First-principles data

With r²SCAN+rVV10, we obtain for NaTe3 (Cmcm, no. 63) a volume of the unit cell (Z = 4) of 521.1 Å³.